Calculations on Au2O3 (gold sesquioxide) (Fdd2, orthorhombic) with r2SCAN (remark: signs depend on the cell's orientation) yield a piezoelectric strain coefficient (d15) of 8.1 pC/N, a piezoelectric strain coefficient (d24) of -1.9 pC/N, a piezoelectric strain coefficient (d31) of 2.5 pC/N, a piezoelectric strain coefficient (d32) of 0.6 pC/N and a piezoelectric strain coefficient (d33) of -1.7 pC/N. With r²SCAN+rVV10, we obtain for SnGeS2 (P2_1/c, monoclinic) (temperature: 300) a lattice thermal conductivity in its best direction at 300 K by the Boltzmann equation in r2SCAN of 3.37 W/(m K), a mean lattice thermal conductivity with one isotope of each element at 300 K by the Boltzmann equation in r2SCAN of 2.15 W/(m K), a share of the heat-carrying phonons' scattering that is by four-phonon collisions at 300 K by the Boltzmann equation in r2SCAN of 7.9 %, a free path beyond which half of the heat is carried at 300 K by the Boltzmann equation in r2SCAN of 23.7 nm, a lattice thermal conductivity along a at 300 K by the Boltzmann equation in r2SCAN of 2.46 W/(m K) and a lattice thermal conductivity along b at 300 K by the Boltzmann equation in r2SCAN of 1.18 W/(m K). Calculations on BaCoN (Cmcm, orthorhombic) with r2SCAN yield a largest atomic moment of 1.40 μB, a magnetisation of 0.00 T, a size of the spin polarisation at Fermi level of 0.00 % and a lead of parallel spins over the best other order of -224.9 meV per magnetic atom. Calculations on NaAg3HfS4 (P-43m, cubic) with r²SCAN+D3(BJ) yield an energy of formation of -0.91 eV per atom. Calculations on Mg2PdAg5 (Pbam) with r2SCAN yield a reflectance (450 nm) of 47 %, a reflectance (550 nm) of 79 %, a reflectance (633 nm) of 87 % and a reflectance (650 nm) of 87 %. Calculations on YAl2Ge (P4/mmm, tetragonal) with r2SCAN yield a permittivity at 633 nm (ε1) of -10 and a permittivity at 633 nm (ε2) of 24. With HSE06+D3, we obtain for C18H14O2Se2 (P-1, triclinic) a computed smallest direct gap of 1.700 eV and a hole mass (harmonic mean over directions) of 1.664 m_e. With r2SCAN, we obtain for the (100) surface of Ir4Ge5 (P-4c2) (ending in half a plane of Ge over Ge and Ge) a mean surface energy of 1.91 J/m² and a mean tensile surface stress averaged over directions of 1.7 N/m. Calculations on the lithium interstitial (Li_i) in a-Si0.4N0.4O0.2 (mean over sites) with r2SCAN (remark: the same calculation in HSE06 failed its lab check in oxides; a learned potential made the glass) yield a transition level above valence band (+1/0) of 2.86 eV. Calculations on TiPd3In2 (P4/mmm, tetragonal) with r2SCAN yield an absorption of a small sphere in water (400 to 700 nm) of 18 μm²/μm³ and an absorption of a small sphere in water (700 to 1350 nm) of 4.5 μm²/μm³. Calculations on R-3m NaRhO2(0001) on F-43m SiC(111)B with r²SCAN+rVV10 yield a work of separation of 1.93 J/m², a shortest distance across of 1.71 Å and an interface dipole of -3.83 eV. With r²SCAN+rVV10 with HSE06 band edges, we obtain for O vacancy in ilmenite-type TiSnO3 (R-3) (in the growth that favours it most) (remark: further charges may be stable) a formation energy with Fermi level in mid gap of 2.30 eV. Calculations on electrons in BiCuS2 (Pnma) with r²SCAN+SOC (remark: The undoped crystal's own electrons and holes change the coefficient by 10 μV/K or more up to 10¹⁸ per cm³ at 600 K and up to 10²⁰ at 900 K, and the second set's often at heavier doping and lower temperature too. Those values hang on the gap, and on giving electrons and holes the same relaxation time. r2SCAN usually makes a gap too narrow) yield a Seebeck coefficient at 900 K (doping 1e+18 per cm³) of -192 μV/K, a Seebeck coefficient at 900 K (doping 1e+19 per cm³) of -279 μV/K, a Seebeck coefficient at 900 K (doping 1e+20 per cm³) of -346 μV/K and a Seebeck coefficient at 900 K (doping 1e+21 per cm³) of -173 μV/K. Calculations on VCoIr2 (P4/mmm, tetragonal) with r2SCAN yield an elastic constant (C11) of 440 GPa, an elastic constant (C12) of 190 GPa, an elastic constant (C13) of 201 GPa, an elastic constant (C33) of 438 GPa, an elastic constant (C44) of 210 GPa and an elastic constant (C66) of 252 GPa. With HSE06+SOC, we obtain for p-type transport in Sc2SeS2 (Immm, orthorhombic) a highest power factor over relaxation time (with a coefficient of at least 100 microvolt per K, 300 K) of 11 ×10¹⁰ W/(m K² s). Calculations on TiTaPd4 (P4/mmm, tetragonal) with r2SCAN yield a states at the Fermi level per eV per atom of its element (Ti 3d) of 0.52, a states at the Fermi level per eV per atom of its element (Ta 5d) of 0.47 and a states at the Fermi level per eV per atom of its element (Pd 4d) of 0.092. Calculations on C4H11NO2Se (Pmn21) with r²SCAN+D3(BJ) yield a hole mass (harmonic mean over directions) of 1.379 m_e. Calculations on MnCr2GeS6 (R3, rhombohedral) with r2SCAN yield a density of states within about 0.4 eV of the Fermi level of 0.228 states/eV per atom, a spin polarisation near the Fermi level of 44.13 % and a largest spin moment on one atom of 4.339 μB. With r2SCAN, we obtain for HfFeC (P-62m, hexagonal) a colour CIELAB (L*) of 72, a colour CIELAB (a*) of 0.00, a colour CIELAB (b*) of 0.00 and a colour CIELAB (C*) of 0.00. With r2SCAN, we obtain for LaNi8P5 (Pmmn, orthorhombic) a field gradient Vzz (La) of -5.77 ×10²¹ V/m², a field gradient's asymmetry (La) of 0.09, a quadrupole coupling size (La) of 28.8 MHz and a highest NQR line (La) of 6.16 MHz. Calculations on La4RhAu (P4/mcc, tetragonal) with r2SCAN yield an elastic constant (C11) of 67.3 GPa, an elastic constant (C12) of 61.0 GPa, an elastic constant (C13) of 34.7 GPa, an elastic constant (C33) of 60.8 GPa, an elastic constant (C44) of 6.8 GPa and an elastic constant (C66) of 6.7 GPa. Calculations on Ti5NbIn4 (P4/mmm) with r2SCAN yield a nearest neighbours (Ti–Nb) of 2.85 Å and a nearest neighbours (Ti–In) of 2.90 Å. Calculations on TiTa4 (R-3m, rhombohedral) with HISS yield a lowest optical phonon at the zone centre (negative if imaginary) of 67.50 cm⁻¹. Calculations on Pd5TlSb (P4/mmm, tetragonal) with r2SCAN yield a states at the Fermi level of 0.17 per eV per atom. Calculations on Zr2PtSi2 (C2/m, monoclinic) with r2SCAN yield a plasma frequency of 2.84 eV, a rms Fermi velocity of 3.38 ×10⁵ m/s, a resistivity times mean free path of 22.6 ×10⁻¹⁶ Ω m², a lowest plasma frequency of 2.68 eV, a highest plasma frequency of 3.07 eV and a resistivity times mean free path along best axis of 20.4 ×10⁻¹⁶ Ω m². Calculations on Ba2CaBiO6 (R-3) with r2SCAN yield a volume of 16.2 Å³ per atom. Calculations on C5H17N2NaO11P2 (P-1, triclinic) with r²SCAN+rVV10 shifted to the HSE06 gap yield an onset of direct absorption at 1 per μm of 5.73 eV, a computed onset above band gap of 0.06 eV, an onset of direct absorption at 10 per μm of 5.93 eV, a direct absorption at 589 nm of 0.00 per μm and an efficiency of an ideal solar cell 0.5 μm thick by direct absorption of 0.0 %. Calculations on Zn2MnAl3S8 (R-3m) with r2SCAN yield a rms displacement at 298 K (S, c) of 0.086 Å and a rms displacement at 298 K (S, perpendicular to c) of 0.083 Å. With r2SCAN, we obtain for Ni12Ge3Sb (P4/mmm, tetragonal) a states at the Fermi level of 0.33 per eV per atom. Calculations on Al6Am4PoO12 (I-43m) with r2SCAN yield an electrons per atom (filled shells, Al 3p) of 0.7, a band centre from the Fermi level (filled shells, Al 3p) of -7.21 eV, an electrons per atom (filled shells, Am 6d) of 0.9, a band centre from the Fermi level (filled shells, Am 6d) of -5.28 eV and an electrons per atom (filled shells, Am 5f) of 6.9. Calculations on AuCu2In (I-4m2) with HISS yield a density of states within about 0.4 eV of the Fermi level of 0.225 states/eV per atom. Calculations on CaMgAl2 (Fm-3m) with SevenNet-l3i5 (machine-learned potential) yield a volume of 21.5 Å³ per atom.